First-principles data

Within SCAN+rVV10, Ag2CdGaInZn [Pm, monoclinic] (superlattice with 1/1 periodicity) is found to have a density of states within about 0.4 eV of the Fermi level of 0.291 states/eV per atom.
CaCuAsO4 [Imma] was studied in r2SCAN shifted to the HSE06 gap, where its refractive index at 589 nm (along a) equals 2.05, its refractive index at 589 nm (along b) equals 1.99 and its refractive index at 589 nm (along c) equals 1.90.
As on P's site in Ag3Sn2Si3P6 [I-43m] (in the growth that favours it most) was studied in r2SCAN with HSE06 band edges, where its formation energy with Fermi level in mid gap equals -0.05 eV.
Within r2SCAN meta-GGA, BaIn3Mg [I4mm, tetragonal] is found to have a formation energy of -0.5 eV/atom.
Within r2SCAN with HSE06 band edges, a tellurium antisite on the sulfur site in STeZn2 [Cm, monoclinic] (2a (0.92, 0, 0.28), allowed μi giving the lowest defect ΔHf) is found to have a formation energy with Fermi level at valence band top (charge 0) of -0.07 eV.
Within r2SCAN meta-GGA, Sc4TiN4 [I4/m] is found to have a reflectance (450 nm) of 23 %, a reflectance (550 nm) of 25 %, a reflectance (633 nm) of 27 % and a reflectance (650 nm) of 31 %.
Within r2SCAN meta-GGA, Mg2Zn3S5 [Imm2] (+0.5% uniaxial strain along [010]) is found to have a theoretical smallest direct gap of 3.104 eV.
Within r2SCAN meta-GGA, Mg2N4SiSn [I-42m, tetragonal] is found to have a magnetic moment of 0.0 μB/atom.
Boron on the magnesium site complexed with gallium on the magnesium site in rock salt MgO was studied in HSE06 hybrid DFT (remark: B_Mg–Ga_Mg(-2) has rearranged away from the named sites), where its binding energy (positive if they attract) (B_Mg(-1) + Ga_Mg(-1) → B_Mg–Ga_Mg(-2)) equals 1.49 eV.
Y2Pt4P3 [I-4m2] was studied in r2SCAN meta-GGA, where its mean interband ε2 from 800 to 2500 nm equals 22.
Within r2SCAN meta-GGA, CuHfPtSc [F-43m, cubic] is found to have a theoretical band gap of 0.0 eV.
Within r2SCAN meta-GGA, B2GeRh5Sc2 [P4/mbm, tetragonal] is found to have a states at the Fermi level per eV per atom of its element (Sc 3d) of 0.16, a states at the Fermi level per eV per atom of its element (Rh 4d) of 0.19, a states at the Fermi level per eV per atom of its element (Ge 4s) of 0.056, a states at the Fermi level per eV per atom of its element (Ge 4p) of 0.13 and a states at the Fermi level per eV per atom of its element (B 2p) of 0.093.
Within DD-RSH-CAM with spin-orbit coupling, NbO2F [Imma] is found to have a theoretical excess of the least direct gap over the band gap by DD-RSH-CAM of 0.00 eV.
AlDyO3 perovskite was studied in r2SCAN meta-GGA, where its nearest neighbours (Al–O) equals 1.90 Å and its nearest neighbours (Dy–O) equals 2.25 Å.
Within LAK, Nb3Pt8V [Immm, orthorhombic] is found to have a density of states within about 0.4 eV of the Fermi level of 0.452 states/eV per atom.
the CMn2Zn (10-10) surface [P63/mmc, hexagonal] (d_slab = 9.7 Å) was studied in MACE-MPA-0 (machine-learned potential), where its surface energy equals 2.3 J/m2.